| compound | symmetry | method | result |
|---|---|---|---|
| CsGeSbI6 | P312 | DFT-HSE06 | cell volume V 459.3 Å³; number of atoms in the cell 9; volume per atom 51.03 Å³ |
| ZrPbO3 | Imma, orthorhombic | DFT-r2SCAN | cell volume V (20 atoms) 283.1 Å³ |
| BaTe3 | Cmcm, orthorhombic | r²SCAN+rVV10 | cell volume V (16 atoms) 575.0 Å³ |
| InCd2NaSe2S2 | Fmm2, orthorhombic | rMS-RPBEl | cell volume V (Z = 4) 923.0 Å³ |
| IrTiSr2O6 | P4/mmm, tetragonal | TPSS | cell volume V (Z = 1) 123.1 Å³ |
| AgInSe2 | P3m1 | DFT-PBEsol | cell volume V 110.3 Å³; number of atoms in the cell 4; volume per atom 27.58 Å³ |
| Cr4Al | R-3m | DFT-r2SCAN | cell volume V (hexagonal axes) 198.2 Å³; number of atoms in the cell 15 |
| Sn2SSe3 | P21/m | r²SCAN+D3(BJ) | cell volume V 306.1 Å³; number of formula units Z 2 |
| Pt2CuIn | I4/mmm | DFT-PBEsol | cell volume V (8 atoms) 121.3 Å³; volume per atom 15.17 Å³ |
| Zn3Sb2P4 | P-43m, cubic | DFT-r2SCAN | cell volume V (9 atoms) 212.6 Å³; volume per atom 23.63 Å³ |
| CaAsH | P21/m, monoclinic | PBEsol0+SOC | cell volume V (Z = 2) 111.0 Å³; volume per atom 18.51 Å³ |
| PtRhCs4F12 | P-3m1, trigonal | SevenNet-l3i5 (machine-learned potential) | cell volume V (Z = 1) 361.9 Å³; volume per atom 20.11 Å³ |
| Y2WMoSi2C | Cm | DFT-PBEsol | cell volume V (Z = 2) 240.4 Å³; volume per atom 17.17 Å³ |
| LiLaHfZrO6 | I-4 | SevenNet-l3i5 (machine-learned potential) | cell volume V (Z = 2) 271.4 Å³ |
| Sn2Rh | I4/mcm, tetragonal | PET-OMATPES (a learned potential that was trained on r²SCAN), at its own relaxed structure and not DFT's | cell volume V 236.9 Å³; number of atoms in the cell 12 |
| ScRe2 | P63/mmc | DFT-r2SCAN | cell volume V 205.4 Å³; number of atoms in the cell 12 |